Simulation summary

Formula	Space group	Case	Theory	Remark	Result
CuFeI2Cl2	C2	-	r2SCAN+U+rVV10	-	splitting between the top valence band and the next same-spin band 0.01 eV
Cr2PaSbO8	I-4m2	-	r2SCAN+U	-	distance to the convex hull 324 meV/atom; crystal density 6.06 g/cm^3; formation energy with SOC -2.330 eV atom⁻¹
Ga7As4Sb3	R3m	-	r2SCAN meta-GGA	-	wavenumber of the lowest-lying optical phonon at the Brillouin zone centre (negative if imaginary) 30.89 1/cm; average lattice thermal conductivity at 300 K 19.31 W/mK; phonon thermal conductivity perpendicular to the c-axis at 300 K 21.61 W/mK; lattice thermal conductivity parallel to c (300 K) 14.72 W/mK; average κ_L at 300 K (isotopically pure) 19.70 W/mK
TlAgTe	Pnma	Ag on Tl's site	r2SCAN+rVV10 with HSE06 band edges	-	zero-phonon energy for hole capture at a centre of charge -2 0.65 eV; Franck-Condon shift d_FC for capture of a hole by a center of charge -2 0.12 eV; peak photon energy emitted if hole capture by the -2 charge state is radiative 0.53 eV; emission linewidth at 300 K for hole capture by the -2 charge state 0.19 eV
layered perovskite Sr2TiO4	-	substitutional Li impurity at the Sr site	r2SCAN with HSE06 band edges	-	photoluminescence linewidth at 300 K for recombination of a conduction-band electron with the defect in charge state 0 0.66 eV
SnVF4	Cmmm	-	r2SCAN+U	-	tin electric field gradient (V_zz) 1.06 ×10²¹ V/m²; Sn quadrupolar asymmetry parameter η_Q 0.67; vanadium electric field gradient (V_zz) -2.93 ×10²¹ V/m²; V quadrupolar asymmetry parameter η_Q 0.86; V quadrupolar coupling magnitude 3.69 MHz; V NQR frequency ν_NQR (highest line) 0.728 MHz
Ca5Mo2N7	P-1	electrons in the conduction band	r2SCAN + spin-orbit coupling	-	900 K Seebeck coefficient when doped to 1e+18 carriers per cubic centimeter -740 uV/K; 900 K Seebeck coefficient when doped to 1e+19 carriers per cubic centimeter -548 uV/K; 900 K Seebeck coefficient when doped to 1e+20 carriers per cubic centimeter -350 uV/K; 900 K Seebeck coefficient when doped to 1e+21 carriers per cubic centimeter -158 uV/K
Gd2Mo3O12	P-421m	-	r2SCAN+U	-	formation energy -2.59 eV atom⁻¹
Hf4ZrSnN8	Amm2	-	r2SCAN meta-GGA	-	calculated lowest direct band-gap energy E_dir 0.851 eV
ZnIn2TeSe3	P1	Li on Zn's site, in the growth that favours it most	r2SCAN+rVV10 with HSE06 band edges	further charges may be stable	defect formation energy with E_F halfway between the VBM and CBM 0.46 eV
TlBeCl3	C2/m	-	r2SCAN+rVV10	-	conduction-band effective mass along the bc-plane normal 0.37 mₑ; m_e*[010] 0.55 mₑ; electron effective mass along c 1.0 mₑ
LaSi3	Cmcm	-	r2SCAN meta-GGA	-	crystal density 4.31 g/cm^3
(110) NbAu2Ag surface	P4/mmm	d_slab = 4.1 Å	DFT-LDA	-	electronic density of states near the Fermi level (within about 0.2 eV) 0.828 states/eV per atom
Rb2LaLuTe4	P2/m	-	r2SCAN meta-GGA	-	crystal density 5.306 g/cm^3; avg. NN distance r_NN 3.252 Å; a-axis lattice constant 7.971 Å; length of lattice vector b 4.594 Å; c 8.907 Å; conventional-cell β 107.3 degrees
Sr2SnSbAs	P21/m	(10-1) surface, ending in Sn over Sb, from the bulk band edges	r2SCAN+rVV10	-	CBM depth below vacuum 3.21 eV
Li3SmSb2	P-3m1	substitutional Zr impurity at the Sm site, under the most favorable growth conditions for the defect	r2SCAN with HSE06 band edges	further charges may be stable	formation energy at the VBM for charge state +1 0.59 eV
CuPd3O8	C2/m	-	r2SCAN+rVV10	-	per-atom electron population of the occupied Cu(3d) states 8.9; occupied Cu 3d band centre relative to the VBM -3.96 eV; per-atom electron population of the occupied Pd(4d) states 7.8; occupied Pd 4d band centre relative to the VBM -3.96 eV; per-atom electron population of the occupied O(2p) states 4.7; occupied O 2p band centre relative to the VBM -3.48 eV
Sc4N2Se3	C2/m	at a temperature of 300 K	r2SCAN meta-GGA	-	wavenumber below which modes carry 50% of the heat in a polycrystal with 100 nm grains 109 1/cm; wavenumber below which modes carry 90% of the heat in a polycrystal with 100 nm grains 274 1/cm
ZrTa2C3	Immm	-	r2SCAN meta-GGA	-	zirconium 4d density of states at the Fermi energy per eV per zirconium atom 0.31; tantalum 5d density of states at the Fermi energy per eV per tantalum atom 0.41; carbon 2p density of states at the Fermi energy per eV per carbon atom 0.15
Sr4V2O9	P-3c1	-	r2SCAN meta-GGA	-	crystal density 4.66 g/cm^3
SrAg2Al2	P4/nmm	(110) surface, 4.4 Å film	r2SCAN meta-GGA	-	avg. NN distance r_NN 2.704 Å; film thickness t from the outermost nuclear positions 2.780 Å; closest atom–atom distance 2.546 Å
KFe2As2	I4/mmm	-	r2SCAN meta-GGA	-	shortest Fe–As distance 2.43 Å; shortest K–As distance 3.47 Å
CaHf4N6	Cmcm	-	r2SCAN meta-GGA	-	energy spacing of the two uppermost valence bands 0.00 eV
SnGe3Te4	Pmmm	(100) surface, ending in SnGeTe2 over Ge2Te2 and, on the other side, ending in Ge2Te2 over SnGeTe2	r2SCAN+rVV10	-	surface energy γ̄ (mean of top and bottom surfaces) 0.45 J m-2; average isotropic surface stress (positive = tensile) 0.4 N/m
(001) Ca3SiN3F surface	C2/c	CaF-terminated, with N beneath, from the bulk band edges	r2SCAN meta-GGA	The ionisation energy lies outside the usual range, so it may be wrong	CBM depth below vacuum -1.45 eV
ScHf3Ga12	P4mm	-	r2SCAN meta-GGA	-	ρλ product along the least favorable axis 34.0 ×10⁻¹⁶ Ω m²
CsTl4I5	Immm	-	DFT (PBEsol)	without LO-TO splitting	top zone-centre optical mode 114 1/cm
MoAu8	I4/mmm	lattice fixed to that of MoIr8	HISS	-	net magnetization 0.42 Bohr magnetons per atom
HfZrTiPd4As4	Pm	at a temperature of 300 K	r2SCAN meta-GGA	-	wavenumber below which modes carry 50% of the heat in a polycrystal with 100 nm grains 49 1/cm; wavenumber below which modes carry 90% of the heat in a polycrystal with 100 nm grains 92 1/cm
LaMgCuP2	P3m1	-	r2SCAN meta-GGA	-	square of the largest thickness-shear coupling factor k 6.1 %; highest transverse thin-film piezoelectric coefficient e_31,f 0.97 C m⁻²; energy-harvesting figure of merit FOM_max 5.3 GPa
BaCo4O7	P63/m	-	r2SCAN meta-GGA	not the ground state	formation energy -1.59 eV atom⁻¹
Y3PdLiAg	I4/mmm	-	MACE-MPA-0 (machine-learned potential)	-	modulus of rigidity (Hill average) 25.84 GPa; VRH Young's modulus 66.94 GPa; max. Γ phonon freq. (computed cell) 281.4 1/cm; E_mix (ref. Y3PdAg2 and Y3PdLi2, both P4/mmm) -8.300 meV/atom; Hill-averaged Poisson ratio 0.295; longitudinal wave speed c_L in a polycrystal 3.941 km s⁻¹